Calculated properties

Task: estimate the GGA-PBE result for NbAgLi2O4 (space group P-6m2).
Answer: unit cell volume (8 atoms) 106.9 Å³ and volume per atom 13.36 Å³

Task: estimate the mBEEF result for AlHg7 (space group Fm-3m).
Answer: unit cell volume (32 atoms) 809.2 Å³ and volume per atom 25.29 Å³

Q: What does DFT-LDA give for ZnAlInSe4 (space group I-4)?
A: The unit cell volume is 335.8 Å³ and the number of formula units Z is 2.

Q: What does MACE-MPA-0 (machine-learned potential) give for Pb3ZrSn2O9 (space group Amm2)?
A: The unit cell volume is 440.3 Å³, the number of formula units Z is 2 and the volume per atom is 14.68 Å³.

Task: estimate the r2SCAN meta-GGA result for zircon-type ZrSiO4.
Answer: unit cell volume (24 atoms) 263.0 Å³

Q: What does SevenNet-l3i5 (machine-learned potential) give for quartz-type GeO2?
A: The unit cell volume is 129.7 Å³, the number of atoms in the cell is 9 and the volume per atom is 14.41 Å³.

Q: What does r2SCAN+rVV10 give for C6H2N14O4 (space group P2_1/c)?
A: The unit cell volume (52 atoms) is 580.8 Å³.

Task: estimate the DFT-LDA result for Nb2LiKO6 (space group R3).
Answer: unit cell volume (hexagonal axes) 354.9 Å³ and number of formula units Z 3

Q: What does r2SCAN meta-GGA give for BiSn2Ga (space group R3m)?
A: The unit cell volume (hexagonal axes, 12 atoms) is 406.8 Å³ and the volume per atom is 33.90 Å³.

Task: estimate the r2SCAN meta-GGA result for TcMgLa2O6 (space group P2_1/c).
Answer: unit cell volume 250.8 Å³, number of atoms in the cell 20 and volume per atom 12.54 Å³

Q: What does HSE06 hybrid DFT give for Ga4Si2TeSe (space group I-4)?
A: The unit cell volume (16 atoms) is 393.3 Å³.

Task: estimate the OFR2 result for Ga3In2AgS4Se4 (space group P2).
Answer: unit cell volume 338.5 Å³ and number of atoms in the cell 14

Q: What does GGA-PBE give for ZrBaTe3 (space group P6_3/mmc)?
A: The unit cell volume is 348.8 Å³ and the number of formula units Z is 2.

Q: What does r2SCAN+rVV10 give for FeCs4S2I2 (space group Immm)?
A: The unit cell volume (36 atoms) is 1466 Å³.

Q: What does r2SCAN meta-GGA give for AcLaF6 (space group P-6m2)?
A: The unit cell volume is 115.7 Å³ and the number of atoms in the cell is 8.

Task: estimate the MACE-MPA-0 (machine-learned potential) result for ZnCuRhLa (space group R3m).
Answer: unit cell volume (hexagonal axes, 12 atoms) 239.0 Å³

Q: What does PET-OMat-S (machine-learned potential) give for AuPd2Ag (space group Cmmm)?
A: The unit cell volume is 133.2 Å³, the number of atoms in the cell is 8 and the volume per atom is 16.65 Å³.

Q: What does PET-OMAD-S (machine-learned potential) give for rocksalt LaSe?
A: The unit cell volume is 218.2 Å³, the number of formula units Z is 4 and the volume per atom is 27.27 Å³.

Task: estimate the GGA-PBE result for ordered Al0.6In0.4P0.6Sb0.4 (space group Cm).
Answer: unit cell volume 533.2 Å³ and number of atoms in the cell 20

Task: estimate the r2SCAN meta-GGA result for Ni3LiO4 (space group I4/mmm).
Answer: unit cell volume (16 atoms) 137.3 Å³ and volume per atom 8.580 Å³

Q: What does rVV10 give for ZnMoO4 (space group I41/a)?
A: The unit cell volume (24 atoms) is 282.9 Å³.

Task: estimate the vdW-DF2 result for CuTi4C2Sb (space group P-6m2).
Answer: unit cell volume (8 atoms) 119.9 Å³

Q: What does r2SCAN meta-GGA give for TiSi2C3 (space group I-4m2)?
A: The unit cell volume (Z = 2) is 135.2 Å³.

Task: estimate the MEAM (force field) result for PdV5 (space group Cmmm) (remark: doubtful: it relaxed to a cell whose proportions differ from the given one's by over 8%).
Answer: unit cell volume (Z = 2) 169.4 Å³

Q: What does r2SCAN meta-GGA give for AlYb2Si2 (space group P4/mbm)?
A: The unit cell volume is 199.5 Å³, the number of formula units Z is 2 and the volume per atom is 19.95 Å³.

Q: What does Stillinger-Weber (force field) give for ordered Cd0.5Hg0.5S (space group Pmc2_1)?
A: The unit cell volume is 199.9 Å³, the number of atoms in the cell is 8 and the volume per atom is 24.98 Å³.

Task: estimate the r2SCAN meta-GGA result for Ga2WZr6 (space group P-62m).
Answer: unit cell volume (9 atoms) 188.0 Å³ and volume per atom 20.89 Å³

Q: What does GFN1-xTB (tight binding) give for ZrSi2N4 (space group Cc)?
A: The unit cell volume is 328.6 Å³, the number of formula units Z is 4 and the volume per atom is 11.74 Å³.

Task: estimate the SCAN result for orthorhombic PbCl2.
Answer: unit cell volume 316.8 Å³, number of atoms in the cell 12 and volume per atom 26.40 Å³

Task: estimate the r2SCAN meta-GGA result for Zr2Cu2In (space group Cmmm).
Answer: unit cell volume 181.3 Å³ and number of formula units Z 2

Q: What does DFT-LDA give for Ca4MgTe4S (space group Immm)?
A: The unit cell volume is 555.9 Å³ and the number of formula units Z is 2.

Q: What does PET-MAD-S 1.6 (machine-learned potential) give for Mg2SnGeP4 (space group I-4)?
A: The unit cell volume is 378.6 Å³ and the number of atoms in the cell is 16.